First-principles data

ortho-II YBCO6.5 (Ba4Y2Cu6O13) was studied in r²SCAN, where its phonon entropy Sph(50 K) equals 52 J/(mol K), its phonon entropy Sph(100 K) equals 185 J/(mol K), its phonon entropy Sph(200 K) equals 440 J/(mol K), its phonon entropy Sph(298 K) equals 638 J/(mol K), its phonon entropy Sph(600 K) equals 1035 J/(mol K) and its phonon entropy Sph(1000 K) equals 1345 J/(mol K).

Within r²SCAN, Ni3IrZn4 [No. 47] is found to have an energy above the hull (EAH) of 4 meV/atom, a cohesive energy of 3.62 eV per atom, an electronic density of states at the Fermi level N(EF) of 0.27 per eV per atom, a band-structure Sommerfeld coefficient γ_band of 5.12 mJ/(mol K²), a calculated density of 10.77 g/cm^3 and a formation energy with SOC of -0.246 eV per atom.